DFT results

Q: What does r2SCAN+rVV10 give for SrPdSb (I4_1md, no. 109)?
A: The EFG Vzz (Sr) is -1.15 ×10²¹ V/m², the η of the EFG at Sr is 0.15, the size of the Sr NMR quadrupolar coupling CQ is 8.49 MHz, the highest ν_NQR(Sr) is 1.41 MHz, the EFG Vzz (Pd) is 9.74 ×10²¹ V/m² and the η of the EFG at Pd is 0.03.

Task: estimate the r2SCAN+rVV10 result for Mg2In3Bi2 (C2/m, no. 12).
Answer: EFG Vzz (Mg) 0.93 ×10²¹ V/m², η of the EFG at Mg 0.16, size of the Mg NMR quadrupolar coupling CQ 4.48 MHz, highest ν_NQR(Mg) 1.34 MHz, EFG Vzz (Bi) 27.7 ×10²¹ V/m² and η of the EFG at Bi 0.58

Task: estimate the r2SCAN+rVV10 result for GaIrSe3 (P21/m).
Answer: EFG Vzz (Ga) 10.3 ×10²¹ V/m², η of the EFG at Ga 0.68, size of the Ga NMR quadrupolar coupling CQ 42.8 MHz and highest ν_NQR(Ga) 23.0 MHz

Q: What does r²SCAN give for La2Pd3ZnP4 (P-4m2, no. 115)?
A: The EFG Vzz (La) is 1.92 ×10²¹ V/m², the η of the EFG at La is 0.47, the size of the La NMR quadrupolar coupling CQ is 9.59 MHz, the highest ν_NQR(La) is 2.01 MHz, the EFG Vzz (Zn) is -0.67 ×10²¹ V/m² and the η of the EFG at Zn is 0.00.

Q: What does r2SCAN+rVV10 give for PaICl (C2/m)?
A: The EFG Vzz (I) is 10.3 ×10²¹ V/m², the η of the EFG at I is 0.10, the size of the I NMR quadrupolar coupling CQ is 171 MHz, the highest ν_NQR(I) is 51.2 MHz, the EFG Vzz (Cl) is -0.82 ×10²¹ V/m² and the η of the EFG at Cl is 0.31.

Q: What does r²SCAN give for Tl3RuO7 (Pbam, no. 55)?
A: The EFG Vzz (Ru) is 8.47 ×10²¹ V/m², the η of the EFG at Ru is 0.17, the size of the Ru NMR quadrupolar coupling CQ is 94.2 MHz and the highest ν_NQR(Ru) is 28.1 MHz.

Task: estimate the r²SCAN result for BaPt3GaSi (Cmcm, no. 63).
Answer: EFG Vzz (Ba) 3.12 ×10²¹ V/m², size of the Ba NMR quadrupolar coupling CQ 17.8 MHz, highest ν_NQR(Ba) 9.36 MHz, EFG Vzz (Ga) -7.09 ×10²¹ V/m² and η of the EFG at Ga 0.73

Task: estimate the r²SCAN result for FeIr6Zn (P4/mmm).
Answer: EFG Vzz (Fe) -0.67 ×10²¹ V/m², η of the EFG at Fe 0.03, EFG Vzz (Zn) 0.72 ×10²¹ V/m², η of the EFG at Zn 0.22, size of the Zn NMR quadrupolar coupling CQ 2.12 MHz and highest ν_NQR(Zn) 0.629 MHz

Task: estimate the r²SCAN result for LaRh2Al9 (P6/mmm, no. 191).
Answer: EFG Vzz (La) -4.10 ×10²¹ V/m², η of the EFG at La 0.00, size of the La NMR quadrupolar coupling CQ 20.4 MHz, highest ν_NQR(La) 4.37 MHz, EFG Vzz (Rh) -3.84 ×10²¹ V/m² and η of the EFG at Rh 0.00

Task: estimate the r2SCAN+U result for Sr3YFeO6 (R-3c, no. 167).
Answer: EFG Vzz (Sr) 4.80 ×10²¹ V/m², η of the EFG at Sr 0.23, size of the Sr NMR quadrupolar coupling CQ 35.4 MHz, highest ν_NQR(Sr) 5.88 MHz, EFG Vzz (Fe) -1.59 ×10²¹ V/m² and η of the EFG at Fe 0.00

Q: What does r²SCAN give for Mg2AgZn (P4/mmm, no. 123)?
A: The EFG Vzz (Mg) is -0.27 ×10²¹ V/m², the η of the EFG at Mg is 0.83, the size of the Mg NMR quadrupolar coupling CQ is 1.31 MHz, the highest ν_NQR(Mg) is 0.356 MHz, the EFG Vzz (Ag) is -0.90 ×10²¹ V/m² and the η of the EFG at Ag is 0.00.

Task: estimate the r2SCAN+U result for MgCo2SbO6 (R3, no. 146).
Answer: EFG Vzz (Mg) 0.46 ×10²¹ V/m², η of the EFG at Mg 0.00, size of the Mg NMR quadrupolar coupling CQ 2.19 MHz, highest ν_NQR(Mg) 0.658 MHz, EFG Vzz (Sb) 2.85 ×10²¹ V/m² and η of the EFG at Sb 0.00

Q: What does r2SCAN+U give for TlNpSbO6 (Imma, no. 74)?
A: The EFG Vzz (Tl) is -14.3 ×10²¹ V/m², the η of the EFG at Tl is 0.17, the EFG Vzz (Sb) is -2.87 ×10²¹ V/m², the η of the EFG at Sb is 0.49, the size of the Sb NMR quadrupolar coupling CQ is 37.7 MHz and the highest ν_NQR(Sb) is 10.8 MHz.

Task: estimate the r²SCAN result for Ba6MgPd (Amm2, no. 38).
Answer: EFG Vzz (Mg) 1.63 ×10²¹ V/m², η of the EFG at Mg 0.55, size of the Mg NMR quadrupolar coupling CQ 7.83 MHz, highest ν_NQR(Mg) 2.23 MHz, EFG Vzz (Pd) 8.46 ×10²¹ V/m² and η of the EFG at Pd 0.17

Q: What does r²SCAN give for Ca2CuZn6 (P-3m1, no. 164)?
A: The EFG Vzz (Ca) is 0.41 ×10²¹ V/m², the η of the EFG at Ca is 0.00, the size of the Ca NMR quadrupolar coupling CQ is 0.408 MHz, the highest ν_NQR(Ca) is 0.087 MHz, the EFG Vzz (Cu) is 0.19 ×10²¹ V/m² and the η of the EFG at Cu is 0.00.

Q: What does r²SCAN give for Sc2Zr2Co3 (I2_13, no. 199)?
A: The EFG Vzz (Sc) is -1.03 ×10²¹ V/m², the η of the EFG at Sc is 0.06, the size of the Sc NMR quadrupolar coupling CQ is 5.50 MHz, the highest ν_NQR(Sc) is 1.18 MHz, the EFG Vzz (Zr) is 3.68 ×10²¹ V/m² and the η of the EFG at Zr is 0.13.

Q: What does r2SCAN+rVV10 give for Tl5GaI6 (C2/m, no. 12)?
A: The EFG Vzz (Ga) is 0.56 ×10²¹ V/m², the η of the EFG at Ga is 0.00, the size of the Ga NMR quadrupolar coupling CQ is 2.33 MHz and the highest ν_NQR(Ga) is 1.16 MHz.

Task: estimate the r2SCAN+rVV10 result for Hf2AsS2 (R-3m, no. 166).
Answer: EFG Vzz (Hf) 1.14 ×10²¹ V/m², η of the EFG at Hf 0.00, size of the Hf NMR quadrupolar coupling CQ 93.1 MHz, highest ν_NQR(Hf) 20.0 MHz, EFG Vzz (As) -2.45 ×10²¹ V/m² and η of the EFG at As 0.00

Task: estimate the r2SCAN+U+rVV10 result for Rb3HgMn2Cl9 (P-3m1, no. 164).
Answer: EFG Vzz (Mn) 0.102 ×10²¹ V/m², η of the EFG at Mn 0.00, size of the Mn NMR quadrupolar coupling CQ 0.818 MHz and highest ν_NQR(Mn) 0.245 MHz

Q: What does r²SCAN give for BaSrAu (Pbca)?
A: The EFG Vzz (Ba) is 4.76 ×10²¹ V/m², the η of the EFG at Ba is 0.23, the size of the Ba NMR quadrupolar coupling CQ is 27.1 MHz, the highest ν_NQR(Ba) is 13.7 MHz, the EFG Vzz (Sr) is 4.81 ×10²¹ V/m² and the η of the EFG at Sr is 0.25.

Task: estimate the r²SCAN result for KAc2TaO6 (C2/m).
Answer: EFG Vzz (K) 1.81 ×10²¹ V/m², η of the EFG at K 0.58, size of the K NMR quadrupolar coupling CQ 2.65 MHz, highest ν_NQR(K) 1.40 MHz, EFG Vzz (Ta) 23.0 ×10²¹ V/m² and η of the EFG at Ta 0.06

Q: What does r²SCAN give for Cu2NiSbS4 (I-42m, no. 121)?
A: The EFG Vzz (Cu) is -1.44 ×10²¹ V/m², the η of the EFG at Cu is 0.26, the size of the Cu NMR quadrupolar coupling CQ is 7.67 MHz, the highest ν_NQR(Cu) is 3.87 MHz, the EFG Vzz (Ni) is -7.17 ×10²¹ V/m² and the η of the EFG at Ni is 0.16.

Q: What does r2SCAN+U give for Fe2Sn(PO4)3 (R-3c, no. 167)?
A: The EFG Vzz (Fe) is 1.27 ×10²¹ V/m², the η of the EFG at Fe is 0.00, the EFG Vzz (Sn) is -8.57 ×10²¹ V/m², the η of the EFG at Sn is 0.00, the EFG Vzz (P) is 1.58 ×10²¹ V/m² and the η of the EFG at P is 0.70.

Task: estimate the r²SCAN result for Tl2Cr3S6 (C2/m, no. 12).
Answer: EFG Vzz (Tl) -12.5 ×10²¹ V/m² and η of the EFG at Tl 0.15